Simulation summary

r2SCAN+rVV10 predicts that PbFCl-type gadolinium oxychloride has a magnetic moment per atom of 0.00 μB per atom.
DFT-HSE06 predicts that tetragonal Li2Ag2TiS4 (I-42m, no. 121) has a magnetic moment per atom of 0.00 μB per atom.